Computed values

Formula, Space group, Theory, Result
AlInCu2O4, No. 164, DFT-PBE, unit cell volume 97.78 Å³; number of formula units Z 1; volume per atom 12.22 Å³
rutile ZnF2, P42/mnm, DFT-PBEsol, unit cell volume 69.72 Å³; number of atoms in the cell 6; volume per atom 11.62 Å³
FeCo2PdN, P4/mmm, rVV10, unit cell volume (5 atoms) 56.95 Å³
Pt2La2Sb, No. 15, DFT-r2SCAN, unit cell volume (Z = 4) 485.2 Å³
L12 Ir3Nb, -, PET-OMAD-S (machine-learned potential), unit cell volume (Z = 1) 58.57 Å³
ZrOTe, No. 129, rev-vdW-DF2, unit cell volume 121.0 Å³; number of atoms in the cell 6; volume per atom 20.17 Å³
PbSiGe2, No. 216, DFT-PBE, unit cell volume (Z = 16) 1746 Å³; volume per atom 27.28 Å³
CH3SI, P21, rev-vdW-DF2, unit cell volume 203.8 Å³; number of atoms in the cell 12; volume per atom 16.98 Å³